First-principles data

| crystal | space group | functional | result |
|---|---|---|---|
| orthorhombic AgCsSe | #63 | PBE | magnetic moment 0.00 μB per formula unit |
| monoclinic GdK<sub>3</sub>P<sub>2</sub>S<sub>8</sub> | #4 | r2SCAN+rVV10 | net magnetic moment per f.u. 7.0 Bohr magnetons |
| Al2WO5 | Pnnm | r2SCAN | magnetic moment per formula unit 0.00 μB |
| hexagonal Hf<sub>2</sub>TlGeTe<sub>2</sub> | #194 | r2SCAN+rVV10 | net moment 0.00 μB/formula unit |